compound & symmetry & system & method & remark & result \\
\hline
V2SnSrO8 & C2/c, No. 15 & vacant Sn site (Va_Sn) & r2SCAN with HSE06 band edges & further charges may be stable & FWHM at 300 K of the luminescence from hole capture by a centre of charge -2 0.66 eV \\
SrTa2O6 & Pnma & - & DFT (r2SCAN) & no self-trapped carrier was found & energy gain on self-trapping of an excess electron 0.00 eV; self-trapping energy of a metal- or metalloid-centered electron polaron 0.00 eV \\
RhVGe & P4/nmm, No. 129 & - & DFT (r2SCAN) & - & max. atomic-sphere spin moment m_s 1.18 μB \\
Ca3Na2Si6O16 & P-1, No. 2 & vacant Ca site (Va_Ca), on the 2i (0.47, 0.62, 0.62) site & hybrid DFT (HSE06) & - & ε(0/2+) − E_v 0.69 eV; E_c − ε(0/2+) 5.40 eV; ε(2−/0) − E_v 1.71 eV; E_c − ε(2−/0) 4.38 eV \\
largely disordered Cd3Lu on amorphous ZrO2 with 4.5 O/nm² between them & - & - & DFT (r2SCAN) & a learned potential made the glass; this method failed its lab check & effective work function (EWF) 3.924 eV \\
monoclinic MnSb2S4 & C2/m, No. 12 & - & r2SCAN+rVV10 & - & lowest optical phonon frequency 11 cm⁻¹ \\
orthorhombic perovskite monostrontium ruthenate & - & for T = 300 K & DFT (r2SCAN) & - & median mean free path (MFP) of heat-conducting phonons 16 nm; κ-weighted median phonon speed 3.0 km/s; median relaxation time τ of the heat carriers 5.1 ps \\
V6Ga2Al & P-1 & - & DFT (r2SCAN) & - & distance between nearest vanadium atoms 2.53 angstrom; shortest V–Ga distance 2.56 angstrom; distance between nearest aluminum atoms 2.58 angstrom \\
Ni7Y3Ge4 & C2/m, No. 12 & - & DFT (r2SCAN) & - & Y-4d N(E_F) per eV per Y atom 0.50; Ni-3d N(E_F) per eV per Ni atom 0.64; Ge-4s N(E_F) per eV per Ge atom 0.027; Ge-4p N(E_F) per eV per Ge atom 0.46 \\
Zr2Y2Se7 & C2/m, No. 12 & - & DFT-PBEsol & - & electron effective mass m* 0.77 mₑ \\
NiY2Sb2 & P-4m2, No. 115 & - & DFT (r2SCAN) & - & net spin moment 0.00 μB per atom \\
Pt2Ca2Ge & C2/c, No. 15 & - & DFT (r2SCAN) & metallic, and in good metals electrons carry most of the heat & B/G 2.24; P-wave velocity V_P 3.98 km/s; shear wave velocity 2.11 km/s; Debye sound velocity v_D 2.35 km/s; θ_D 254 K; κ_L,min 0.60 W/m·K \\
MnF4 (manganese(IV) fluoride) & I4_1/a, No. 88 & (110) surface plane, outermost layer half a plane of F, subsurface half a plane of F, F and F, from the bulk band edges & hybrid DFT (HSE06) & - & surface EA 8.56 eV \\
Rh6Mn5Mg & Immm, No. 71 & - & DFT (r2SCAN) & - & formation enthalpy -0.44 eV/atom \\
orthorhombic LaYO3 & Pnma & - & DFT (r2SCAN) & - & formation enthalpy -3.76 eV/atom \\
SnCuSc & P6_3mc, No. 186 & - & DFT (r2SCAN) & - & ε″ (interband, 0.5 eV) 1.9; ε″ (interband, 0.75 eV) 10; ε″ (interband, 1 eV) 21; ε″ (interband, 1.25 eV) 16; ε″ (interband, 1.5 eV) 15; ε″ (interband, 2 eV) 31 \\